Simulation summary

cubic ZnS(100) on an orthorhombic BaTiO3(010) substrate by r2SCAN+rVV10 with HSE06 band edges => valence-band edge of ZnS above that of BaTiO3 1.62 eV, conduction-band edge of ZnS above that of BaTiO3 1.51 eV